## Cu2HfSe3 [C2/m]
DFT-PBEsol results
volume of the unit cell: 483.5 Å³
number of atoms in the cell: 24

## SiGe3Cl8 [Pm]
HSE06+D3 results
volume of the unit cell (12 atoms): 371.3 Å³

## TlSrPuCl6 [P-31c]
r2SCAN+U results
volume of the unit cell: 626.9 Å³
number of atoms in the cell: 18
volume per atom: 34.83 Å³

## CeNi2P2 [I4/mmm]
PET-OMat-S (machine-learned potential) results
volume of the unit cell (Z = 2): 146.2 Å³

## Na2CrCl4 [P21/c]
r2SCAN+U results
volume of the unit cell: 315.6 Å³
number of formula units Z: 2

## CaVO3F [P4/nmm]
DFT-r2SCAN results
volume of the unit cell: 147.6 Å³
number of atoms in the cell: 12
volume per atom: 12.30 Å³

## Al7N2P4As [R3m]
DFT-r2SCAN results
volume of the unit cell (hexagonal axes, Z = 3): 745.4 Å³
volume per atom: 17.75 Å³

## chalcopyrite zinc tin phosphide [I-42d]
B3LYP results
volume of the unit cell (16 atoms): 380.5 Å³

## Sc2GeN [P63/mmc]
DFT-PBEsol results
volume of the unit cell: 120.2 Å³
number of atoms in the cell: 8
volume per atom: 15.02 Å³

## LiBa2CuP2 [P-6m2]
SevenNet-l3i5 (machine-learned potential) results
volume of the unit cell (6 atoms): 146.7 Å³
volume per atom: 24.45 Å³

## HoIr [Pm-3m]
BLYP results
volume of the unit cell (Z = 1): 41.58 Å³

## YSeF [Cmcm]
r2SCAN+D4 results
volume of the unit cell (12 atoms): 248.8 Å³

## Al2SeS [R3m]
r2SCAN+D3(BJ) results
volume of the unit cell (hexagonal axes): 278.6 Å³
number of formula units Z: 3
volume per atom: 23.21 Å³

## cubic sodium sulphide
PET-OMAD-S (machine-learned potential) results
volume of the unit cell (12 atoms): 275.5 Å³
volume per atom: 22.96 Å³

## Ti3Co2Cu [P4/mmm]
EAM (force field) results
volume of the unit cell: 86.15 Å³
number of atoms in the cell: 6
volume per atom: 14.36 Å³

## Hf2TiSiC4 [P3m1]
MACE-MPA-0+D3(BJ) (machine-learned potential) results
remark: doubtful: it relaxed to a cell whose proportions differ from the given one's by over 8%
volume of the unit cell (8 atoms): 106.6 Å³

## AuNi2In [I-4m2]
PET-OMat-S (machine-learned potential) results
volume of the unit cell (8 atoms): 118.8 Å³

## YCuAg [Cmcm]
r2SCAN+rVV10 results
volume of the unit cell (Z = 4): 232.2 Å³

## W2Cu3Zn [P4/mmm]
DFT-r2SCAN results
volume of the unit cell: 79.53 Å³
number of atoms in the cell: 6

## CoPdSi4 [R-3m]
DFT-r2SCAN results
volume of the unit cell (hexagonal axes): 506.2 Å³
number of formula units Z: 6
volume per atom: 14.06 Å³

## TiCuAl [P3m1]
DFT-PBEsol results
volume of the unit cell: 43.29 Å³
number of formula units Z: 1

## Sc4InAl3N8 [C2/m]
DFT-PBE results
volume of the unit cell: 338.8 Å³
number of formula units Z: 2
volume per atom: 10.59 Å³

## Mg4RhPd2Au [R-3m]
TM results
volume of the unit cell (hexagonal axes): 374.7 Å³
number of atoms in the cell: 24

## Ca3AgO [Pm-3m]
DFT-r2SCAN results
volume of the unit cell: 111.2 Å³
number of formula units Z: 1